Crystal	Symmetry	Theory	Fröhlich parameter max(α<sub>e</sub>, α<sub>h</sub>)
potassium zirconium sulfide (K<sub>2</sub>ZrS<sub>3</sub>)	Cmc2<sub>1</sub>	PBEsol's bands and phonons, by Fröhlich's formula	3.6